Simulation summary

Ag2Ga3Al3 (space group R32) by GGA-PBEsol => ΔEf 0.03 eV per atom
BaPdInSn (space group R3m) by r²SCAN => ΔEf -0.67 eV per atom
Sc4Bi3SbSe4 (space group I4mm) by r²SCAN => ΔEf -1.19 eV per atom
C7H12O6 (space group P2_1) by r²SCAN+rVV10 => ΔEf -0.56 eV per atom
Mg2InN (space group Cmcm) by r²SCAN => ΔEf -0.56 eV per atom
La4AcN5 (space group Immm) by r²SCAN => ΔEf -1.46 eV per atom
Ba2PdAu (space group Fm-3m) by r²SCAN => ΔEf -0.65 eV per atom
Cs2SnGeF2Br4 (space group Pm) by vdW-DF2 => ΔEf -1.92 eV per atom